Simulation summary

## I1 Lu1 S1 (No. 59)
r²SCAN+rVV10 results
magnetic moment per formula unit: 0.00 μB

## N6 Sc2 Ti3 (No. 12)
r2SCAN results
total spin moment: 0.00 μB per formula unit